{"formula": "interface of InP with Ge, pseudomorphic on In0.6875Ga0.3125P(110)", "xc": "HSE06 + spin-orbit coupling", "valence band offset of InP with respect to Ge [eV]": -0.863, "theoretical bandgap of InP [eV]": 1.43, "theoretical bandgap of Ge [eV]": 0.404, "measured": "the interface of Ge with InP: valence band offset 0.64 eV (Ge's edge is the higher, (110) face, amorphous Ge on InP(110), photoemission)"}
{"formula": "SrSn0.25Ti0.75O3/La0.5Bi0.5Ga0.75Sc0.25O3 on NdGaO3(001)", "xc": "a dielectric-dependent hybrid + spin-orbit coupling", "valence band offset of SrSn0.25Ti0.75O3 with respect to La0.5Bi0.5Ga0.75Sc0.25O3 [eV]": -0.904, "theoretical bandgap of SrSn0.25Ti0.75O3 [eV]": 3.898, "theoretical bandgap of La0.5Bi0.5Ga0.75Sc0.25O3 [eV]": 3.860}
{"formula": "interface of GaN with Al0.5Ga0.5N, pseudomorphic on GaN(0001)", "xc": "HSE06 + spin-orbit coupling", "remark": "this method failed a lab check: barrier for holes", "valence band offset of GaN with respect to Al0.5Ga0.5N [eV]": 0.340}
{"formula": "interface of Mg0.3125Cd0.0625Zn0.625O with ZnO, pseudomorphic on ZnO(0001)", "xc": "HSE06 + spin-orbit coupling", "remark": "this method failed a lab check: barrier for holes", "valence band offset of Mg0.3125Cd0.0625Zn0.625O with respect to ZnO [eV]": -0.155}
{"formula": "BaSnO3/Ba0.5Ca0.5ZrO3 on Ba0.5Ca0.5ZrO3(001)", "xc": "a dielectric-dependent hybrid + spin-orbit coupling", "valence band offset of BaSnO3 with respect to Ba0.5Ca0.5ZrO3 [eV]": -0.108, "theoretical bandgap of BaSnO3 [eV]": 3.156, "theoretical bandgap of Ba0.5Ca0.5ZrO3 [eV]": 5.555}
{"formula": "Ge/Al0.6875Ga0.3125As on GaAs(110)", "xc": "HSE06 + spin-orbit coupling", "valence band offset of Ge with respect to Al0.6875Ga0.3125As [eV]": 1.04, "theoretical bandgap of Ge [eV]": 0.711, "theoretical bandgap of Al0.6875Ga0.3125As [eV]": 1.95}
{"formula": "interface of β-AlGaO3 with β-Al1.5Ga0.5O3, pseudomorphic on β-Al0.75Ga1.25O3(−201)", "xc": "a dielectric-dependent hybrid + spin-orbit coupling", "remark": "this method failed a lab check: barrier for holes", "valence band offset of β-AlGaO3 with respect to β-Al1.5Ga0.5O3 [eV]": 0.199}
{"formula": "interface of Cd0.0625Mg0.9375S with Al0.1875Ga0.8125P0.5Sb0.5, pseudomorphic on Ge(110)", "xc": "HSE06 + spin-orbit coupling", "valence band offset of Cd0.0625Mg0.9375S with respect to Al0.1875Ga0.8125P0.5Sb0.5 [eV]": -2.937, "theoretical bandgap of Cd0.0625Mg0.9375S [eV]": 4.264, "theoretical bandgap of Al0.1875Ga0.8125P0.5Sb0.5 [eV]": 1.050}
{"formula": "interface of PbZrO3 with Ba0.5Sr0.5Zr0.25Sn0.75O3, pseudomorphic on Ba0.5Sr0.5Zr0.25Sn0.75O3(001)", "xc": "a dielectric-dependent hybrid + spin-orbit coupling", "valence band offset of PbZrO3 with respect to Ba0.5Sr0.5Zr0.25Sn0.75O3 [eV]": 1.344, "theoretical bandgap of PbZrO3 [eV]": 3.583, "theoretical bandgap of Ba0.5Sr0.5Zr0.25Sn0.75O3 [eV]": 5.026}
{"formula": "interface of BaZrO3 with BiLu0.25Y0.75O3, pseudomorphic on BaZrO3(001)", "xc": "a dielectric-dependent hybrid + spin-orbit coupling", "valence band offset of BaZrO3 with respect to BiLu0.25Y0.75O3 [eV]": -1.131, "theoretical bandgap of BaZrO3 [eV]": 5.163, "theoretical bandgap of BiLu0.25Y0.75O3 [eV]": 3.613}
{"formula": "interface of In0.5Ga0.5P with Si0.125Ge0.875, pseudomorphic on GaAs(110)", "xc": "HSE06 + spin-orbit coupling", "valence band offset of In0.5Ga0.5P with respect to Si0.125Ge0.875 [eV]": -0.924, "theoretical bandgap of In0.5Ga0.5P [eV]": 1.945, "theoretical bandgap of Si0.125Ge0.875 [eV]": 0.764}
{"formula": "K0.5Ag0.5TaO3/SrZrO3 on KTaO3(001)", "xc": "a dielectric-dependent hybrid + spin-orbit coupling", "valence band offset of K0.5Ag0.5TaO3 with respect to SrZrO3 [eV]": 0.598, "theoretical bandgap of K0.5Ag0.5TaO3 [eV]": 3.576, "theoretical bandgap of SrZrO3 [eV]": 5.897}
{"formula": "interface of Al0.5625Ga0.4375As with In0.4375Al0.5Ga0.0625P, pseudomorphic on GaAs(110)", "xc": "HSE06 + spin-orbit coupling", "valence band offset of Al0.5625Ga0.4375As with respect to In0.4375Al0.5Ga0.0625P [eV]": 0.463, "theoretical bandgap of Al0.5625Ga0.4375As [eV]": 1.943, "theoretical bandgap of In0.4375Al0.5Ga0.0625P [eV]": 2.187}
{"formula": "interface of KTa0.25Sb0.75O3 with Sr0.5Pb0.5Zr0.5Hf0.5O3, pseudomorphic on BaSn0.25Ti0.75O3(001)", "xc": "a dielectric-dependent hybrid + spin-orbit coupling", "valence band offset of KTa0.25Sb0.75O3 with respect to Sr0.5Pb0.5Zr0.5Hf0.5O3 [eV]": -1.485, "theoretical bandgap of KTa0.25Sb0.75O3 [eV]": 2.701, "theoretical bandgap of Sr0.5Pb0.5Zr0.5Hf0.5O3 [eV]": 4.173}